Calculations on ZnCoSi2O6 in C2/c (at 600 K) with r²SCAN+U yield a frequency ω at which the normalized cumulative κL reaches 50% of 74 cm-1 and a frequency ω at which the normalized cumulative κL reaches 90% of 494 cm-1.
Calculations on the (010) surface of InGa₄NAs₄ in Cm, No. 8 (5.9 Å film) with HSE06 yield a computed Eg of 1.30 eV.
With r²SCAN+rVV10, we obtain for antifluorite potassium hexachlororhenate(IV) a principal component of the electric field gradient at the potassium site of 0.005 ×10²¹ V/m², an EFG asymmetry (K) of 0.00, a magnitude of CQ(K) of 0.0076 MHz, a position of the highest-frequency peak in the potassium NQR spectrum of 0.0038 MHz, a principal component of the electric field gradient at the rhenium site of 0.00 ×10²¹ V/m² and a principal component of the electric field gradient at the chlorine site of 13.7 ×10²¹ V/m².
With rev-vdW-DF2, we obtain for monoclinic carbon tetrabromide (at 8 GPa) an electron effective mass m* of 1.68 m_e.
Calculations on PbSi₆C₇ in I4̄m2, No. 119 with mBJ yield a hole effective mass (harmonic mean over directions) of 0.801 m_e.
Calculations on AgP₁₀ in P1̄, No. 2 with r²SCAN+rVV10 shifted to the HSE06 gap yield a refractive index n (λ → ∞) of 3.03, an optical dielectric constant of 9.21, a 589 nm refractive index of 3.52, a static electronic birefringence of 0.447, a birefringence at 589 nm of 0.851 and a photon energy at which the direct absorption coefficient reaches 1 μm⁻¹ of 1.89 eV.
With r2SCAN, we obtain for Ba₄Ga₅ in P6₃/mmc, No. 194 a 11 component of the elastic stiffness tensor in Voigt notation of 64.7 GPa, a 12 component of the elastic stiffness tensor in Voigt notation of 13.2 GPa, a 13 component of the elastic stiffness tensor in Voigt notation of 14.9 GPa, a 33 component of the elastic stiffness tensor in Voigt notation of 57.0 GPa and a 44 component of the elastic stiffness tensor in Voigt notation of 21.7 GPa.
Calculations on Sc₄Ta₂B₃C in P1, No. 1 with r2SCAN yield a volume of 15.9 Å^3/atom.